Within HSE12s+SOC, ZrNiZnAl (P-3m1, No. 164) is found to have a unit-cell volume (8 atoms) of 125.3 Å³.
Within r2SCAN+D3(BJ), AsSe (arsenic monoselenide) (P21/c, No. 14) is found to have a unit-cell volume (32 atoms) of 857.3 Å³ and a volume per atom of 26.79 Å³.
Ca2BiCl (P3m1, No. 156) was studied in PET-MAD-S 1.6 (machine-learned potential), where its unit-cell volume equals 139.9 Å³, its number of formula units Z equals 1 and its volume per atom equals 34.97 Å³.
Sn2STe (P4/mmm, No. 123) was studied in PBEsol, where its unit-cell volume equals 111.0 Å³ and its number of formula units Z equals 1.